Calculated properties

1. Li2GaAlTe2Se2 [Pc, No. 7], (010) surface plane, against: water: HSE06, as a correction to r2SCAN+rVV10 surface IP_HSE06 6.23 eV, surface HSE06 electron affinity 3.38 eV
2. ScVO4 [C2/m, No. 12], (001) surface plane, atoms: as cut: HSE06, as a correction to r2SCAN+rVV10 surface IP_HSE06 7.48 eV, surface HSE06 electron affinity 3.82 eV